Calculated properties

According to r2SCAN+rVV10, C6H20Cl4N4 in C2/m has an energy above hull of 119 meV/atom, a cohesive energy of 3.87 eV/atom and a density of 1.57 g/cm³.
At the DFT-HSE06 level, Mn2Sm2RaO7 in I4/mmm (remark: 4f levels left out) shows a theoretical band gap of 0.00 eV.
At the r2SCAN+rVV10 level, NpZn2RbBr8 in R-3 shows a sizes of spin moments (with spin-orbit coupling, Np) of 3.63 μB and a net spin moment (with spin-orbit coupling) of 3.88 μB per formula unit.
According to DFT-r2SCAN, Al2Sr3As4 in C2/c (at 0.5 GPa) has a theoretical smallest direct gap of 1.526 eV.
At the DFT-HSE06 level, Lu3LaO6 in R3 shows a theoretical smallest direct gap of 5.782 eV.
At the r2SCAN linear response level, TaTi2O6 in C2/m (remark: above the gap, and may be far too high) shows a magnon bandwidth by linear response of 807 meV.
According to r2SCAN+U, Fe11MgO18 in P1 has an effective density of valence states at 300 K of 2.1e+20 per cm³, a distance to the next valence band of its spin of 0.00 eV and a distance to the valence top of the other spin of 0.13 eV.
According to DFT-r2SCAN, AuCu14As in Amm2 has an electrons per atom (filled shells, Cu 3d) of 9.8, a band centre from the Fermi level (filled shells, Cu 3d) of -2.94 eV, an electrons per atom (filled shells, Au 5d) of 9.6, a band centre from the Fermi level (filled shells, Au 5d) of -5.61 eV, an electrons per atom (filled shells, As 4s) of 1.8 and a band centre from the Fermi level (filled shells, As 4s) of -11.61 eV.